DFT results

Q: What does r2SCAN+U give for Co₃Li₄Nb₂O₁₆Ti₃ [Cm]?
A: The unit cell volume (56 atoms) is 593.6 Å³.

Q: What does r²SCAN give for tolovkite (IrSSb)?
A: The unit cell volume is 224.1 Å³, the number of formula units Z is 4 and the volume per atom is 18.68 Å³.